Simulation summary

CeGe2O6 (space group C2/c) by r2SCAN -> volume 15 Å³/atom
C7H9N2O4P (space group P-1, No. 2) by HSE06 -> theoretical band gap 4.6 eV
nickel copper carbide (Ni6Cu2C) (space group Fm-3m, No. 225), in the Ni6Zn2C lattice by r2SCAN -> resistivity at 300 K 8 μΩ cm
intermetallic In8Sn3Bi2 (space group C2/m, No. 12) by r2SCAN -> electrons per atom (filled shells, In 5s) 1.4, band centre from the Fermi level (filled shells, In 5s) -4.68 eV, electrons per atom (filled shells, In 5p) 1.7, electrons per atom (filled shells, Sn 5s) 1.6, band centre from the Fermi level (filled shells, Sn 5s) -6.59 eV, electrons per atom (filled shells, Sn 5p) 2.3
manganese gallium germanide (Mn2GaGe) (space group I4mm, No. 107) by r2SCAN -> interband ε2 (0.5 eV) 28, interband ε2 (0.75 eV) 31, interband ε2 (1 eV) 39, interband ε2 (1.25 eV) 34, interband ε2 (1.5 eV) 23, interband ε2 (2 eV) 26
C32H22F10N2O6 (space group P-1), H vacancy, site 2i at 0.26 0.74 0.36 by r2SCAN+rVV10 with HSE06 band edges (remark: further charges may be stable) -> zero phonon line (electron capture at charge +1) 3.14 eV, relaxation energy (electron capture at charge +1) 0.22 eV, mean phonon energy (electron capture at charge +1) 108 meV, emission peak if radiative (electron capture at charge +1) 2.92 eV, emission width at 300 K (electron capture at charge +1) 0.37 eV
sodium cadmium oxide (Na4CdO3) (space group Imm2, No. 44) by G0W0 from HSE06 -> least direct gap by G0W0 from HSE06 3.90 eV, excess of the least direct gap over the band gap by G0W0 from HSE06 0.00 eV
Ni2SeS (space group Cmm2, No. 35) by r2SCAN -> vibrational free energy (50 K) 35 meV/atom, vibrational free energy (100 K) 32 meV/atom, vibrational free energy (200 K) 14 meV/atom, vibrational free energy (298 K) -14 meV/atom, vibrational free energy (600 K) -142 meV/atom, vibrational free energy (1000 K) -371 meV/atom
Au2GeSb (space group Pmmn, No. 59) by r2SCAN -> field gradient Vzz (Ge) 0.91 ×10²¹ V/m², field gradient's asymmetry (Ge) 0.84, quadrupole coupling size (Ge) 4.31 MHz, highest NQR line (Ge) 0.675 MHz, field gradient Vzz (Sb) 3.48 ×10²¹ V/m², field gradient's asymmetry (Sb) 0.38
copper magnesium cobalt oxide (Cu3MgCo4O12) (space group Im-3, No. 204) by r2SCAN+U -> field gradient Vzz (O) -12.0 ×10²¹ V/m², field gradient's asymmetry (O) 0.09, quadrupole coupling size (O) 7.42 MHz, highest NQR line (O) 2.22 MHz
Ti4AsN3 (space group P63/mmc) by r2SCAN -> permittivity at 633 nm (ε1) -14, permittivity at 633 nm (ε2) 19
ZnN2H4Te (space group P21) by HSE06 -> theoretical layer band gap 2.61 eV
Co3Zn5 (space group Cmmm) by r2SCAN -> theoretical band gap 0.0 eV
ottemannite Sn2S3, p-type transport by r2SCAN + spin-orbit coupling (remark: The undoped crystal's own electrons and holes change the coefficient by 10 μV/K or more up to 10¹⁹ per cm³ at 900 K, and the second set's often at heavier doping and lower temperature too. Those values hang on the gap, and on giving electrons and holes the same relaxation time. r2SCAN usually makes a gap too narrow. HSE06 gives these bands a gap of 1.23 eV) -> Seebeck coefficient at 300 K (doping 1e+18 per cm³) 541 μV/K, Seebeck coefficient at 300 K (doping 1e+19 per cm³) 345 μV/K, Seebeck coefficient at 300 K (doping 1e+20 per cm³) 165 μV/K, Seebeck coefficient at 300 K (doping 1e+21 per cm³) 31 μV/K
2H-NbS2, Ga_Nb defect, site fraction 1/8 by rev-vdW-DF2 -> substitution energy 4.0 eV
Ba6PtAs2 (space group C2/m) by r2SCAN+rVV10 -> field gradient's asymmetry (As) 0.06
Sr2Au4InSn3 (space group C222) by r2SCAN -> density of states within about 0.4 eV of the Fermi level 0.389 states/eV per atom
Ni2Fe3Sb(PO4)6 (space group R3) by r2SCAN+U -> formation energy -2.1 eV/atom
Nb3TeI7 (space group P3m1, No. 156) by r2SCAN + spin-orbit coupling (remark: The undoped crystal's own electrons and holes change the coefficient by 10 μV/K or more up to 10¹⁹ per cm³ at 600 K and up to 10²⁰ at 900 K, and the second set's often at heavier doping and lower temperature too. Those values, of which some even have their sign reversed, hang on the gap, and on giving electrons and holes the same relaxation time. r2SCAN usually makes a gap too narrow. HSE06 gives these bands a gap of 1.08 eV) -> undoped Seebeck coefficient (300 K) -412 μV/K, undoped Seebeck coefficient (600 K) -317 μV/K, undoped Seebeck coefficient (900 K) -236 μV/K
Ta2W3Mo3 (space group Pmm2), neutral O interstitial, 32-atom cell, from the pure elements by HSE06 (remark: doubtful: it includes the strain energy of another functional's geometry) -> formation energy -0.7 eV
V2Ni3Ru (space group Cmmm) by r2SCAN -> mean Bader basin volume (V) 9.6 Å³, mean Bader basin volume (Ni) 12.0 Å³, mean Bader basin volume (Ru) 15.2 Å³
6H-ZnS (space group P6_3mc, No. 186), under biaxial strain of +2% in the (10-10) plane by Stillinger-Weber (force field) -> energy relative to the unstrained cell 4.462 meV/atom, mean in-plane stress, positive in tension 1.804 GPa
TiPoO4 (space group Pc, No. 7) by r2SCANh -> volume 12 Å³/atom
silver manganese oxide (AgMn4O8) (space group I4/m, No. 87) by HSE06 -> theoretical gap of one spin 3.29 eV
terbium iron carbide (Tb2Fe17C3) (space group R-3m, No. 166) by r2SCAN -> states at the Fermi level per eV per atom of its element (Tb 5d) 0.49, states at the Fermi level per eV per atom of its element (Fe 3d) 0.40, states at the Fermi level per eV per atom of its element (C 2p) 0.59
wurtzite GaN (space group P6_3mc, No. 186), nearest-neighbor Li_i–Cd_Ga pair by HSE06 -> transition level above valence band (+1/0) 0.01 eV, transition level below conduction band (+1/0) 3.18 eV
calcium rhodium gallium germanide (Ca3RhGa3Ge2) (space group P-62m, No. 189) by r2SCAN -> field gradient Vzz (Ga) -6.86 ×10²¹ V/m², field gradient's asymmetry (Ga) 0.24, quadrupole coupling size (Ga) 28.4 MHz, highest NQR line (Ga) 14.3 MHz, field gradient Vzz (Ge) -16.6 ×10²¹ V/m², field gradient's asymmetry (Ge) 0.00
orthorhombic Cu3AsS4, N_S defect, lattice site 2a (0 0.16 0.37), growth environment most favourable for its incorporation by r2SCAN with HSE06 band edges (remark: further charges may be stable) -> formation energy with Fermi level in mid gap 3.00 eV
strontium silver oxide (SrAg2O2) (space group I4_1/amd, No. 141) by r2SCAN -> volume 17 Å³/atom
barium rhodium silicide (BaRh6Si4) (space group P-6m2, No. 187), Ga_Si defect (9-fold site), site fraction 1/12 by r2SCAN+SOC (remark: doubtful: it includes the strain energy of another functional's geometry) -> substitution energy 1.3 eV
SrAu2O2 (space group I41/amd) by DSH -> theoretical band gap 3.1 eV
intermetallic Fe2CoAl (space group Immm, No. 71) by r2SCAN + spin-orbit coupling -> magnetic anisotropy constant 0.90 MJ/m³, magnetic anisotropy energy 0.088 meV per magnetic atom, magnetic anisotropy field 1.4 T, magnetic hardness parameter 0.67, bound on the energy product 504 kJ/m³, spin magnetisation 1.59 T